Calculated properties

| Formula | Space group | Theory | N(E) within ~0.4 eV of E_F [states/eV per atom] |
|---|---|---|---|
| Co4CuSe8 | F-43m | GGA-PBEsol | 0.541 |